Calculated properties

With HSE06, we obtain for MgPtNpO6 (P-31c) a theoretical least direct gap of 3.26 eV.

In experiments on ZrS3 (P21/m), the smallest direct gap is 2.57 eV (ZrSe3 type, single crystal, E perpendicular to b, optical absorption). Calculations on ZrS3 (P21/m) with HSE06 yield a theoretical least direct gap of 2.00 eV.

With r2SCANh, we obtain for spinel CdCr2S4 a theoretical least direct gap of 2.13 eV.

Calculations on BaSiF6 (R-3m) with r2SCAN yield a theoretical least direct gap of 8.79 eV.

With HSE06, we obtain for C32H22As2N4O2 (P-1) a theoretical least direct gap of 3.93 eV and a theoretical band gap with spin-orbit coupling of 3.92 eV.

Calculations on SrIrO3 (R-3c) with HSE06 yield a theoretical least direct gap of 0.59 eV.

With HSE06+D3, we obtain for CrRuO5 (C2/c) a theoretical least direct gap of 1.53 eV and a density of 4.43 g/cm³.

With HSE06, we obtain for Sr3CoRu2O9 (P-3m1) a theoretical least direct gap of 1.83 eV.

Calculations on FeHfF6 (Immm) with GW (G0W0 from r2SCAN) yield a theoretical least direct gap of 5.35 eV, a theoretical band gap with spin-orbit coupling of 5.23 eV, a quasiparticle weight at valence top of 0.73 and a quasiparticle weight at conduction bottom of 0.88.

Calculations on Rb3NaPb4 (Cmcm) with HSE06 yield a theoretical least direct gap of 0.78 eV, a theoretical band gap with spin-orbit coupling of 0.58 eV and a theoretical least direct gap with spin-orbit coupling of 0.76 eV.

Experiment gives NaSb (P21/c) a band gap of 0.82 eV. Calculations on NaSb (P21/c) with HSE06 yield a theoretical least direct gap of 1.10 eV.

With HSE06, we obtain for CsK2Yb(PO4)2 (P-3m1) a theoretical least direct gap of 4.40 eV.

Calculations on Sr4Sn11TaO16 (P1) with r2SCAN yield a theoretical least direct gap of 0.51 eV.

Calculations on Ca2Ge (Pnma) with r2SCAN+rVV10 yield a theoretical least direct gap of 0.56 eV.

Calculations on PbGa2HfCl8 (P2/m) with r2SCAN+rVV10 yield a theoretical least direct gap of 2.64 eV and a theoretical band gap with spin-orbit coupling of 2.45 eV.

Calculations on MnAl2O4 spinel (Fd-3m) with HSE06 yield a theoretical least direct gap of 4.59 eV.

With HSE06, we obtain for CsLiLa2Se4 (Cmcm) a theoretical least direct gap of 2.48 eV and a theoretical band gap with spin-orbit coupling of 2.41 eV.

With HSE06, we obtain for ZnCl6 (P-1) a theoretical least direct gap of 3.65 eV and a theoretical band gap with spin-orbit coupling of 3.48 eV.

With HSE06, we obtain for Cs2PbMgBr6 (Fm-3m) a theoretical least direct gap of 4.22 eV, a theoretical band gap with spin-orbit coupling of 3.46 eV and a theoretical least direct gap with spin-orbit coupling of 3.82 eV.

Calculations on kutnohorite CaMn(CO3)2 with r2SCAN+U yield a theoretical least direct gap of 4.55 eV.

With HSE06, we obtain for Co2NpBr8 (C2/m) a theoretical least direct gap of 1.92 eV.

With HSE06, we obtain for Am2MoN4 (Fddd) a theoretical least direct gap of 1.22 eV.

Calculations on Tl3F5 (Pnma) with r2SCAN0 yield a theoretical least direct gap of 4.93 eV, a density of 7.84 g/cm³ and an energy above competing phases of 6 meV/atom.

With HSE06, we obtain for Tl3Er2SbS6 (C2/m) (remark: 4f levels left out) a theoretical least direct gap of 1.75 eV, a theoretical band gap with spin-orbit coupling of 1.27 eV and a theoretical least direct gap with spin-orbit coupling of 1.64 eV.